With r2SCAN, we obtain for YZr2Rh (space group P4mm) a reflectance at 450 nm of 53 %, a reflectance at 550 nm of 56 %, a reflectance at 633 nm of 61 % and a reflectance at 650 nm of 61 %.
Calculations on hexagonal Mo2Co3Rh3 (space group No. 187) with r2SCAN yield a NN Mo–Co separation of 2.61 Å, a NN Co–Rh separation of 2.62 Å and a NN Mo–Rh separation of 2.64 Å.
With HISS, we obtain for the (110) facet of tetragonal AgCl (silver chloride) (space group No. 136) (t_film = 22.5 Å) (remark: doubtful: it includes the strain energy of another functional's geometry) a specific surface energy of 0.28 J/m2.
Calculations on tetragonal MgCoP (space group No. 129) with r2SCAN yield an average interband dielectric loss factor ε″ over the 800–2500 nm band of 23.
With r2SCAN, we obtain for tetragonal VW5Mo2 (space group No. 139) a resistivity–mean free path product along the worst axis of 9.19 ×10⁻¹⁶ Ω m².
With r2SCAN, we obtain for tetragonal Ti3CrPt12 (space group No. 123) a bulk elastic modulus of 249 GPa.
With r2SCAN, we obtain for a Chevrel-phase Mo3S4(10-11) slab a specific surface energy of 0.44 J/m2.
With r2SCAN+U+rVV10, we obtain for orthorhombic Fr3MnO4 (space group No. 44) an energy above hull (E_hull) of 0.0 meV per atom, a density ρ of 6.79 g/cm^3 and a heat of formation with spin-orbit effects included of -1.723 eV/atom.
With rev-vdW-DF2, we obtain for monoclinic PtSi2O4 (space group No. 14) (uniaxial strain ε = -2% along [100]) (remark: doubtful) an orientationally averaged effective hole mass (harmonic average) of 0.682 m0.
Calculations on tetragonal Au2CuSbS4 (space group No. 121) with HSE06 yield a formation energy of -0.05 eV/atom.
Calculations on tetragonal RbAuSe2 (space group No. 127) with r2SCAN+rVV10 yield an elastic stiffness C11 of 34.8 GPa, an elastic stiffness C12 of 16.5 GPa, an elastic stiffness C13 of 15.9 GPa, an elastic stiffness C33 of 99.3 GPa, an elastic stiffness C44 of 13.0 GPa and an elastic stiffness C66 of 10.1 GPa.
When NO2 (ionic nitrosonium nitrate) is measured, the bulk modulus is 45 GPa (zero-pressure value from equation of state). With r2SCAN+D3(BJ), we obtain for cubic nitrogen dioxide a bulk elastic modulus of 14 GPa.